First-principles data

When TaTiMoP3 (P3m1) is calculated with PBEsol, the conventional cell volume (Z = 1) is 88.77 Å³ and the volume per atom is 14.80 Å³. We ran r2SCAN on Pd7Zn8 (Immm) and found that its conventional cell volume is 417.6 Å³, its number of formula units Z is 2 and its volume per atom is 13.92 Å³.